Calculated properties

We ran r2SCAN meta-GGA on TaMnRu2 [P4/mmm, #123] and found that its shear modulus is 123 GPa, its Young's modulus is 315 GPa, its Poisson ratio is 0.28, its density is 12.4 g/cm³, its hydrostatic bulk modulus is 240 GPa and its universal anisotropy index is 0.13. When magnetoplumbite-type SrCo12O19 is calculated with r2SCAN meta-GGA, the shear modulus is 104 GPa and the Young's modulus is 271 GPa. When Ca2InGaS5 [Cmc2_1, #36] is calculated with r2SCAN meta-GGA, the shear modulus is 19.8 GPa, the Young's modulus is 52.6 GPa, the Poisson ratio is 0.33, the density is 3.63 g/cm³, the hydrostatic bulk modulus is 50.1 GPa and the universal anisotropy index is 6.4. When CaLaPt10 [Pmmm, #47] is calculated with r2SCAN meta-GGA, the shear modulus is 77.3 GPa, the Young's modulus is 204 GPa, the Poisson ratio is 0.32, the density is 16 g/cm³, the hydrostatic bulk modulus is 189 GPa and the universal anisotropy index is 0.15.